Computed values

I41md NbAs(001) on Fm-3m TiN(100) by r2SCAN+rVV10 -> contact potential difference Φ(NbAs) − Φ(TiN) 1.45 eV